Simulation summary

At the HSE06 hybrid DFT level, ordered Mg0.5Cd0.5SnO3 [Amm2] shows an E_f of -1.7 eV atom⁻¹. At the r2SCAN+U level, K2FeO3 [Cmcm] shows a D_calc of 2.81 g/cc. At the GFN1-xTB (tight binding) level, fluorite-type CoSi2 [Fm-3m] (at 10 GPa) shows a lowest zone-centre optic mode frequency (negative when imaginary) of 360.1 cm^-1. According to r2SCAN meta-GGA, Gd2MgAl2 [P4/mbm] has a D_calc of 5.19 g/cc, an energy above the lowest-energy combination of other phases of 50 meV atom⁻¹, a cohesive energy (E_coh) of 3.73 eV atom⁻¹ and a Fermi-level density of states of 0.58 per eV per atom. According to GGA-PBEsol, AgZnP [F-43m] has a lowest zone-centre optic mode frequency (negative when imaginary) of 114.9 cm^-1. At the PET-OMAD-S (machine-learned potential) level, ScInGaN3 [P3m1] shows a mean atomic volume of 11 A^3/atom. According to r2SCAN meta-GGA, Sr2FeSi2O7 [P-42_1m] has a magnetic moment per atom of 0.0 Bohr magnetons per atom. According to HSE06 hybrid DFT, CaSnTi2O6 [Pmm2] has a calculated energy gap of 3.0 eV.